DFT results

With r²SCAN+U, we obtain for a (201) slab of Ti4CO5 [C2/m] (O termination above Ti and Ti and, on the other side, O termination above O, Ti and Ti) an average surface energy of 1.15 J m⁻² and a mean direction-averaged surface stress (tensile positive) of -0.3 N/m.
Calculations on the (101) surface of LaScSi [I4/mmm] (ending in Sc over La and, on the other side, ending in La over Si) with r2SCAN yield an average surface energy of 1.28 J m⁻² and a mean direction-averaged surface stress (tensile positive) of 1.3 N/m.
With r2SCAN, we obtain for the (001) surface of CoGe2 [Cmce] (ending in 2 Ge over Ge and, on the other side, ending in Ge over 2 Co) an average surface energy of 1.54 J m⁻² and a mean direction-averaged surface stress (tensile positive) of 0.1 N/m.
Calculations on a (111) slab of TmNiBi [F-43m] (Bi termination above Ni and, on the other side, Tm termination above Ni) with r2SCAN yield an average surface energy of 1.51 J m⁻² and a mean direction-averaged surface stress (tensile positive) of 1.5 N/m.
Calculations on a (100) slab of Ca2CoRhSn4 [Amm2] (a half-occupied layer of Sn termination above Sn and CaCo and, on the other side, a half-occupied layer of Sn termination above CaRh) with r2SCAN yield an average surface energy of 0.98 J m⁻² and a mean direction-averaged surface stress (tensile positive) of 0.6 N/m.
Calculations on a (001) slab of AgCuZnSnTe4 [I-4] (a half-occupied layer of Te termination above AgCu and, on the other side, a half-occupied layer of Te termination above ZnSn) with r²SCAN+rVV10 yield an average surface energy of 0.59 J m⁻² and a mean direction-averaged surface stress (tensile positive) of 0.3 N/m.
With r2SCAN, we obtain for a (001) slab of VMn2NiP2 [Pmc21] (a half-occupied layer of V termination above Mn) an average surface energy of 1.82 J m⁻² and a mean direction-averaged surface stress (tensile positive) of -0.3 N/m.
With r²SCAN+rVV10, we obtain for the (100) surface of Sn3Se4 [C2/m] (ending in Sn over 2 Se and, on the other side, ending in 2 Se over Sn) an average surface energy of 0.25 J m⁻² and a mean direction-averaged surface stress (tensile positive) of 0.8 N/m.
Calculations on a (100) slab of AgIn3Sb2Te2 [P-4m2] (In2SbTe termination above AgInSbTe and, on the other side, AgInSbTe termination above In2SbTe) with r²SCAN+rVV10 yield an average surface energy of 0.51 J m⁻² and a mean direction-averaged surface stress (tensile positive) of 0.3 N/m.
With r2SCAN, we obtain for a (110) slab of ScFe4Si2 [Pnnm] (Fe termination above Fe and FeSi and, on the other side, Si termination above 2 Sc) an average surface energy of 2.12 J m⁻² and a mean direction-averaged surface stress (tensile positive) of 1.0 N/m.
With r2SCAN, we obtain for a (010) slab of LaPd4Sb [Cmmm] (LaSb termination above Pd and, on the other side, Pd termination above 2 Pd) an average surface energy of 1.10 J m⁻² and a mean direction-averaged surface stress (tensile positive) of 1.1 N/m.
Calculations on a (311) slab of half-Heusler ScPtSb (a half-occupied layer of Sc termination above Pt and, on the other side, a half-occupied layer of Sc termination above Sb) with r2SCAN yield an average surface energy of 1.53 J m⁻², a depth of empty surface states below the conduction band minimum of 0.64 eV and a mean direction-averaged surface stress (tensile positive) of 0.4 N/m.
With r2SCAN, we obtain for a (001) slab of Ti5NbPt2 [P-4m2] (Nb termination above Ti2Pt and, on the other side, Ti2Pt termination above Ti) an average surface energy of 2.43 J m⁻² and a mean direction-averaged surface stress (tensile positive) of 2.6 N/m.
Calculations on a (110) slab of Mn3In2Sb3O14 [C2/m] (a half-occupied layer of O termination above O and, on the other side, a half-occupied layer of O termination above 2 O) with r²SCAN+U yield an average surface energy of 1.31 J m⁻², a depth of empty surface states below the conduction band minimum of 0.46 eV and a mean direction-averaged surface stress (tensile positive) of 3.1 N/m.
Calculations on a (101) slab of MgPt5As [P4/mmm] (Pt termination above Pt and MgAs and, on the other side, Pt termination above Pt and Pt) with r2SCAN yield an average surface energy of 1.87 J m⁻² and a mean direction-averaged surface stress (tensile positive) of 0.7 N/m.
With r2SCAN, we obtain for a (01-11) slab of Mg2ZnSb2 [P3m1] (Sb termination above Zn and, on the other side, Sb termination above Mg) an average surface energy of 0.47 J m⁻² and a mean direction-averaged surface stress (tensile positive) of 0.0 N/m.
Calculations on a (100) slab of Cr3Ir [Pm-3n] (Cr2Ir termination above Cr and, on the other side, Cr termination above Cr2Ir) with r2SCAN yield an average surface energy of 2.49 J m⁻² and a mean direction-averaged surface stress (tensile positive) of -0.4 N/m.
With r2SCAN, we obtain for a (001) slab of ordered LaPd2In0.5Ga1.5 [P-4m2] (Ga termination above 2 Pd and, on the other side, La termination above Pd) an average surface energy of 1.28 J m⁻² and a mean direction-averaged surface stress (tensile positive) of 1.6 N/m.
With r2SCAN, we obtain for a (10-11) slab of Ta4C3 [R3m] (Ta termination above C and C and, on the other side, Ta termination above C, Ta, Ta and C) an average surface energy of 2.70 J m⁻² and a mean direction-averaged surface stress (tensile positive) of 2.8 N/m.
Calculations on a (110) slab of ordered Mg0.5Hg0.5SiAs2 [I-4] (As termination above HgSi and, on the other side, As termination above MgSi) with r2SCAN yield an average surface energy of 0.62 J m⁻², a depth of empty surface states below the conduction band minimum of 0.29 eV and a mean direction-averaged surface stress (tensile positive) of 0.9 N/m.
Calculations on a (0001) slab of MgCr3(SO4)6 [R3] (Cr termination above 3 O, 3 O, 3 S, 3 O and MgO3 and, on the other side, Cr termination above 3 O, 3 O, 3 S, 3 O and 3 O) with r2SCAN yield an average surface energy of 1.16 J m⁻² and a mean direction-averaged surface stress (tensile positive) of -0.6 N/m.
Calculations on the (001) surface of Zr2CuZn3 [Pmm2] (ending in half a plane of Zn over Zr and Zn and, on the other side, ending in half a plane of Zn over Zn, Zr and Cu) with r2SCAN yield an average surface energy of 1.82 J m⁻² and a mean direction-averaged surface stress (tensile positive) of 1.9 N/m.
Calculations on a (111) slab of D03 Fe3Ga (a half-occupied layer of Fe termination above Ga and, on the other side, a half-occupied layer of Fe termination above Fe and Fe) with r2SCAN yield an average surface energy of 2.13 J m⁻² and a mean direction-averaged surface stress (tensile positive) of 1.7 N/m.
With r2SCAN, we obtain for a (110) slab of Ba2Ru3O9 [I23] (O termination above BaRuO4 and, on the other side, O termination above O and Ru) an average surface energy of 0.94 J m⁻² and a mean direction-averaged surface stress (tensile positive) of 0.5 N/m.